Calculated properties

C9H10N4S2 (space group P-1), H vacancy (V(H)), 2i position, fractional coordinates 0.13, 0.06, 0.0
functional: DD-RSH-CAM
donor level (+/0) above Ev: 0.98 eV
donor level (+/0) below Ec: 4.91 eV
acceptor level (0/-) above Ev: 4.25 eV
acceptor level (0/-) below Ec: 1.64 eV

Ca2MgPt3Al4 (space group P-4m2)
functional: r2SCAN
volume-normalised absorption cross-section of a small spherical particle in water over 400–700 nm: 33 μm²/μm³
volume-normalised absorption cross-section of a small spherical particle in water over 700–1350 nm: 3.6 μm²/μm³

Pt2SnSb3 (space group Pm)
functional: r2SCAN
bulk modulus B0: 110 GPa

HgPbP14 (space group Pnma), O on P's site, site 8d at 0.14 0.05 0.14
functional: HSE06
transition level (+/-) above Ev: 1.55 eV
transition level (+/-) below Ec: 0.49 eV

Cu2Si (space group P-62m)
functional: PBEsol
E_form: -0.04 eV/atom

La5GaAl2 (space group I4/mcm)
functional: r2SCAN
Vzz(Al): -1.27 ×10²¹ V/m²
absolute value of the nuclear quadrupole coupling constant of aluminum: 4.52 MHz
highest pure quadrupole resonance frequency of aluminum: 1.33 MHz

CaMg8Tc(CN2)10 (space group P-3m1), (01-16)-oriented surface
functional: r2SCAN
surface formation energy: 0.78 J m⁻²

FeAlGe (space group Fddd)
functional: r2SCAN
crystallographic density Dx: 6.04 g cm⁻³
E_compound − E_competing phases: 136 meV atom⁻¹
atomization energy per atom: 4.07 eV/atom
DOS at the Fermi level: 0.42 per eV per atom